Simulation summary

When Pt-site Rh (site 3 of 3) in tetragonal AlPt3 (P4/mbm, no. 127) (1 out of 24) is calculated with PBEsol, the near-Fermi-level density of states (DOS, window half-width ≈ 0.4 eV) is 0.568 states/eV per atom.

When Se-site Te (next to 2 Sc and 4 Y) in tetragonal ScYSe2 (P4/mmm, no. 123) (1 out of 16) is calculated with SOGGA, the near-Fermi-level density of states (DOS, window half-width ≈ 0.4 eV) is 0.577 states/eV per atom.

When Ga2Al3O8 (C2/m) (-1.5% uniaxial strain along [100], other dimensions held) is calculated with r²SCAN, the near-Fermi-level density of states (DOS, window half-width ≈ 0.4 eV) is 0.368 states/eV per atom, the E_strain is 2.330 meV per atom and the uniaxial stress (tension positive) is -4.792 GPa.

When Rh2AgGe (P4/mmm) (P4/mmm order with 67% unlike pairs) is calculated with r²SCAN, the near-Fermi-level density of states (DOS, window half-width ≈ 0.4 eV) is 0.665 states/eV per atom and the energy relative to the ordered Fm-3m structure is 78.06 meV per atom.

When a neutral Zr vacancy (site 2 of 5) in HfZr5NbN7 (R3m) (42-atom cell) is calculated with HISS, the near-Fermi-level density of states (DOS, window half-width ≈ 0.4 eV) is 0.236 states/eV per atom.

When Ag-site Mg in tetragonal Cu2AgSbSe4 (I-42m, no. 121) (1 out of 4) is calculated with HSE06, the near-Fermi-level density of states (DOS, window half-width ≈ 0.4 eV) is 0.164 states/eV per atom.

We ran r²SCAN on Pt substituting for Co in CoSn2 (I4/mcm) (1 in 8) and found that its near-Fermi-level density of states (DOS, window half-width ≈ 0.4 eV) is 0.463 states/eV per atom.

When orthorhombic CoRu2Sc3 (Cmmm, no. 65) is calculated with AM05, the near-Fermi-level density of states (DOS, window half-width ≈ 0.4 eV) is 0.868 states/eV per atom.